First-principles data

[r²SCAN+rVV10] C12H19NNiSi in P-1, No. 2: abs(CQ) for Ni = 37.5 MHz, frequency of the uppermost Ni NQR line = 18.9 MHz, zz component of the Si electric-field-gradient tensor in its principal axis system = 1.44 ×10²¹ V/m², quadrupole asymmetry parameter for silicon = 0.07
[r²SCAN+rVV10] BiEuNa3Sb2Sr2 in Amm2, No. 38: abs(CQ) for Eu = 232 MHz, frequency of the uppermost Eu NQR line = 69.6 MHz, zz component of the Bi electric-field-gradient tensor in its principal axis system = -21.1 ×10²¹ V/m², quadrupole asymmetry parameter for bismuth = 0.19, abs(CQ) for Bi = 215 MHz, frequency of the uppermost Bi NQR line = 35.8 MHz
[r²SCAN+rVV10] C5H7Br2ClN2O in P2_1/c, No. 14: abs(CQ) for Cl = 3.06 MHz, frequency of the uppermost Cl NQR line = 1.67 MHz
[r2SCAN] B2Co5GeZn2 in P4/mbm, No. 127: abs(CQ) for Ge = 35.9 MHz, frequency of the uppermost Ge NQR line = 5.98 MHz, zz component of the B electric-field-gradient tensor in its principal axis system = 0.34 ×10²¹ V/m², quadrupole asymmetry parameter for boron = 0.90, abs(CQ) for B = 0.332 MHz, frequency of the uppermost B NQR line = 0.187 MHz
[r2SCAN] InPt2Zr2 in P4/mbm, No. 127: abs(CQ) for In = 150 MHz, frequency of the uppermost In NQR line = 25.1 MHz
[r2SCAN] LiBaUN3 in P21/m: abs(CQ) for Ba = 92.9 MHz, frequency of the uppermost Ba NQR line = 46.8 MHz, zz component of the U electric-field-gradient tensor in its principal axis system = -54.5 ×10²¹ V/m², quadrupole asymmetry parameter for uranium = 0.87
[r²SCAN+U] LiVO(PO4) in Pnma: abs(CQ) for V = 9.04 MHz, frequency of the uppermost V NQR line = 1.93 MHz, zz component of the P electric-field-gradient tensor in its principal axis system = 0.65 ×10²¹ V/m², quadrupole asymmetry parameter for phosphorus = 0.27
[r2SCAN] Ca2NbPt3Si4 in P-4m2, No. 115: abs(CQ) for Nb = 18.2 MHz, frequency of the uppermost Nb NQR line = 3.04 MHz
[r2SCAN] NaLiY2S4 in Imma: abs(CQ) for Li = 0.0075 MHz, frequency of the uppermost Li NQR line = 0.0037 MHz
[r2SCAN] MnPt6Zn in P4/mmm, No. 123: abs(CQ) for Zn = 0.419 MHz, frequency of the uppermost Zn NQR line = 0.126 MHz
[r2SCAN] ZrTi in Pmma: abs(CQ) for Ti = 9.85 MHz, frequency of the uppermost Ti NQR line = 2.11 MHz
[r2SCAN] Ta5GaAlSn in Fmmm: abs(CQ) for Al = 1.83 MHz, frequency of the uppermost Al NQR line = 0.499 MHz, zz component of the Sn electric-field-gradient tensor in its principal axis system = 9.80 ×10²¹ V/m², quadrupole asymmetry parameter for tin = 0.44
[r2SCAN] Ca2Ni2Sn in Immm, No. 71: abs(CQ) for Ni = 6.48 MHz, frequency of the uppermost Ni NQR line = 3.25 MHz, zz component of the Sn electric-field-gradient tensor in its principal axis system = -5.70 ×10²¹ V/m², quadrupole asymmetry parameter for tin = 0.62
[r2SCAN] LaMg4Sc in Cm, No. 8: abs(CQ) for Sc = 7.70 MHz, frequency of the uppermost Sc NQR line = 1.59 MHz
[r2SCAN] Fe8GaNbTa2 in P3m1, No. 156: abs(CQ) for Ga = 0.819 MHz, frequency of the uppermost Ga NQR line = 0.409 MHz
[r2SCAN] LaPd4GaAl2 in R-3m: abs(CQ) for Ga = 4.29 MHz, frequency of the uppermost Ga NQR line = 2.14 MHz, zz component of the Al electric-field-gradient tensor in its principal axis system = 1.82 ×10²¹ V/m², quadrupole asymmetry parameter for aluminum = 0.00, abs(CQ) for Al = 6.46 MHz, frequency of the uppermost Al NQR line = 1.94 MHz